Simulation summary

N2 Sr1 Ti1 (P4/nmm, #129) was studied in DFT-r2SCAN, where its density ρ equals 4.68 g/cm^3 and its energy relative to competing phases equals -137 meV per atom.
Within r2SCAN+rVV10, Br3 Cr1 Na4 Se2 (R-3m, #166) is found to have a density ρ of 3.92 g/cm^3, an energy relative to competing phases of 30 meV per atom and a cohesive energy E_c of 3.30 eV atom⁻¹.
As1 Na1 O5 V1 (P2_1/c, #14) was studied in DFT-r2SCAN, where its density ρ equals 4.03 g/cm^3, its energy relative to competing phases equals -29 meV per atom and its cohesive energy E_c equals 4.92 eV atom⁻¹.
Cl4 Na1 Y1 (P2/c, #13) was studied in DFT-PBE, where its density ρ equals 2.44 g/cm^3, its energy relative to competing phases equals -1 meV per atom and its cohesive energy E_c equals 4.02 eV atom⁻¹.
Ca3 P1 Sb1 (Pm-3m, #221) was studied in r2SCAN+rVV10, where its density ρ equals 2.95 g/cm^3, its energy relative to competing phases equals 123 meV per atom and its cohesive energy E_c equals 3.76 eV atom⁻¹.
Mn2Fe2PdZn (Cm) was studied in DFT-r2SCAN, where its density ρ equals 8.13 g/cm^3, its energy relative to competing phases equals 118 meV per atom, its cohesive energy E_c equals 3.66 eV atom⁻¹ and its density of states at the Fermi level equals 0.48 per eV per atom.
Within DFT-r2SCAN, C1 Ge3 Pb1 Si2 Sn1 (Pmm2, #25) (1:1 superlattice) is found to have a density ρ of 5.674 g/cm^3, a mean distance to the closest neighbouring atom of 2.238 Å, a length of lattice vector a of 4.044 Å, a lattice constant b of 7.023 Å, a unit cell dimension c of 6.305 Å and an average distance between Sn and its 2 nearest neighbours of 2.660 Å.
Be1 Ni3 Sc2 Si4 (Ibam, #72) (spin-unpolarized) was studied in DFT-r2SCAN, where its density ρ equals 4.78 g/cm^3, its cohesive energy E_c equals 5.11 eV atom⁻¹ and its density of states at the Fermi level equals 0.22 per eV per atom.
Within DFT-r2SCAN, NaCa2Al3Si3 (P-62m) is found to have a density ρ of 2.18 g/cm^3, an energy relative to competing phases of 40 meV per atom, a cohesive energy E_c of 3.64 eV atom⁻¹ and a density of states at the Fermi level of 0.31 per eV per atom.
Br2 Sr7 Tl6 (I4/mmm, #139) was studied in r2SCAN+rVV10, where its density ρ equals 6.89 g/cm^3, its cohesive energy E_c equals 2.92 eV atom⁻¹ and its density of states at the Fermi level equals 0.37 per eV per atom.
Within DFT-r2SCAN, ReO3-type CaZrF6 is found to have a density ρ of 2.62 g/cm^3, an energy relative to competing phases of 33 meV per atom and a cohesive energy E_c of 5.74 eV atom⁻¹.
Co1 Li1 O4 Ti1 (Imma, #74) was studied in r2SCAN+U, where its density ρ equals 4.33 g/cm^3 and its energy relative to competing phases equals 27 meV per atom.
Within DFT-PBEsol, Sr2PtH4 (I4/mmm) is found to have a density ρ of 5.72 g/cm^3 and a density of states at the Fermi level of 0.32 per eV per atom.
Cr1 Hf1 N1 (P4/nmm, #129) (spin-unpolarized) was studied in DFT-r2SCAN, where its density ρ equals 11.45 g/cm^3, its cohesive energy E_c equals 6.02 eV atom⁻¹ and its density of states at the Fermi level equals 0.50 per eV per atom.
rock-salt KCl (Fm-3m) was studied in DFT-PBE, where its density ρ equals 1.91 g/cm^3, its energy relative to competing phases equals -1545 meV per atom and its cohesive energy E_c equals 3.15 eV atom⁻¹. Experimentally, it has a density of 1.984 g/cm³ (single crystal, 293 K) and a cohesive energy of 669 kJ/mol, or 3.47 eV per atom (enthalpy of atomization).
NbFeCoZn (F-43m) was studied in DFT-r2SCAN, where its density ρ equals 8.57 g/cm^3, its cohesive energy E_c equals 4.38 eV atom⁻¹ and its density of states at the Fermi level equals 0.45 per eV per atom.